Simulation summary

BaCdSbF (space group P4/nmm, No. 129), free carriers (electrons); HSE06 + spin-orbit coupling; Seebeck coefficient at 900 K (doping 1e+18 per cm³) -329 μV/K; Seebeck coefficient at 900 K (doping 1e+19 per cm³) -295 μV/K; Seebeck coefficient at 900 K (doping 1e+20 per cm³) -114 μV/K
CaPb3Ge2O8 (space group C2, No. 5), +0.5% axial strain in the [010] direction; HSE06 hybrid DFT; computed smallest direct gap 4.093 eV; hole mass (harmonic mean over directions) 1.468 m_e; energy relative to the unstrained cell 0.110 meV/atom; uniaxial stress, positive in tension 0.458 GPa
C6H6BrClKNO3S (space group P21/c, No. 14); r2SCAN+rVV10; elastic constant (C44) 4.4 GPa; elastic constant (C55) 8.5 GPa; elastic constant (C66) 5.3 GPa; elastic constant (C15) -7.5 GPa; elastic constant (C25) 1.0 GPa; elastic constant (C35) -0.2 GPa
RbNaLiTlF6 (space group C2/c, No. 15); r2SCAN meta-GGA; density 4.75 g/cm³; energy above competing phases 71 meV/atom; cohesive energy 3.69 eV/atom
monoclinic CoAs2; r2SCAN + spin-orbit coupling (remark: The undoped crystal's own electrons and holes change the coefficient by 10 μV/K or more up to 10¹⁸ per cm³ at 300 K, up to 10²⁰ at 600 K and up to 10²⁰ at 900 K, and the second set's often at heavier doping and lower temperature too. Those values, of which some even have their sign reversed, hang on the gap, and on giving electrons and holes the same relaxation time. r2SCAN usually makes a gap too narrow. HSE06 gives these bands a gap of 0.28 eV); undoped Seebeck coefficient (best conducting, 300 K) 84 μV/K; undoped Seebeck coefficient (best conducting, 600 K) -32 μV/K; undoped Seebeck coefficient (best conducting, 900 K) -81 μV/K; undoped Seebeck coefficient (second, 300 K) -116 μV/K; undoped Seebeck coefficient (second, 600 K) -70 μV/K; undoped Seebeck coefficient (second, 900 K) -39 μV/K
Y2Fe17N3 (space group P63/mmc); r2SCAN meta-GGA; states at the Fermi level per eV per atom of its element (Y 4d) 0.32; states at the Fermi level per eV per atom of its element (Fe 3d) 0.33; states at the Fermi level per eV per atom of its element (N 2p) 0.27
CaMnAs (space group P4/nmm), at 4.5 GPa; HSE06 hybrid DFT (remark: doubtful); volume 20.0 Å³ per atom
cubic double perovskite Sr2ScTaO6; r2SCAN + spin-orbit coupling; valence spin splitting 0.00 meV; valence spin splitting coefficient α 0.00 eV Å; conduction split off energy 0.23 eV; conduction spin splitting 0.00 meV; conduction spin splitting coefficient α 0.00 eV Å
Sr(OH)Br (space group C2/m, No. 12); r2SCAN meta-GGA; electron Frohlich coupling 2.75; electron polaron binding 88 meV; electron polaron mass 0.66 m_e; hole Frohlich coupling 6.84; mean longitudinal polar phonon 31 meV
C6H2N6O2 (space group P21/c, No. 14); r2SCAN+rVV10 shifted to the HSE06 gap; onset of direct absorption at 1 per μm 4.03 eV; computed onset above band gap 0.05 eV; onset of direct absorption at 10 per μm 4.22 eV; direct absorption at 589 nm 0.00 per μm; efficiency of an ideal solar cell 0.5 μm thick by direct absorption 0.0 %
CaSc3Zr2N6 (space group C2/m, No. 12); r2SCAN meta-GGA; interband ε2 (0.5 eV) 3.0; interband ε2 (0.75 eV) 2.8; interband ε2 (1 eV) 1.1; interband ε2 (1.25 eV) 0.42; interband ε2 (1.5 eV) 0.24; interband ε2 (2 eV) 0.37
Mg2FeRuO6 (space group R3, No. 146), T = 300 K; r2SCAN+U; frequency below which heat is carried (50%) 83 cm-1; frequency below which heat is carried (90%) 170 cm-1
HgI2, ultrathin sheet; DFT-LDA; electron affinity 4.58 eV
ilmenite AgSbO3 (space group R-3, No. 148); r2SCAN + spin-orbit coupling (remark: The undoped crystal's own electrons and holes change the coefficient by 10 μV/K or more up to 10¹⁹ per cm³ at 600 K and up to 10²⁰ at 900 K, and the second set's often at heavier doping and lower temperature too. Those values, of which some even have their sign reversed, hang on the gap, and on giving electrons and holes the same relaxation time. r2SCAN usually makes a gap too narrow. HSE06 gives these bands a gap of 1.79 eV); undoped carriers of each sign (600 K) 3.2e+17 per cm³; undoped carriers of each sign (900 K) 4.3e+18 per cm³
K3AgMn2Cl8 (space group P-3m1, No. 164); r2SCAN+U+rVV10; mean spins with what they induce (Mn) 5 μB
antifluorite Rb2O (space group Fm-3m); rVV10; formation energy -1.12 eV per atom [expt.: formation enthalpy = -330 kJ/mol (antifluorite, 298 K)]
Mn4Pd5Cu (space group Pmmm, No. 47); r2SCAN meta-GGA; volume 14.4 Å³ per atom
Ba24MnSi7O40 (space group I-4m2, No. 119); r2SCAN0; volume 16.6 Å³ per atom
Ca2IrGa3 (space group P63/mmc, No. 194); r2SCAN meta-GGA; interband ε2 (0.5 eV) 48; interband ε2 (0.75 eV) 28; interband ε2 (1 eV) 19; interband ε2 (1.25 eV) 19; interband ε2 (1.5 eV) 17; interband ε2 (2 eV) 20
monolayer InOCl stacked on monolayer SiH; r2SCAN+rVV10 with HSE06 band edges; electron barrier from the lower sheet into the upper -1.83 eV
CrPO4 (space group Pnma, No. 62); r2SCAN meta-GGA; net magnetic moment 0.00 μB per atom
Ga5AlP4Sb2 (space group Pmm2, No. 25), biaxially strained by -1.5% in the (001) plane; MACE-MPA-0 (machine-learned potential); lowest optical phonon at the zone centre (negative if imaginary) 49.37 cm⁻¹
Fe2NiPtN (space group P4/mmm, No. 123); r2SCAN meta-GGA; computed band gap 0.00 eV
Ti2PSe (space group R3m, No. 160); r2SCAN meta-GGA; resistivity times mean free path along worst axis 13.3 ×10⁻¹⁶ Ω m²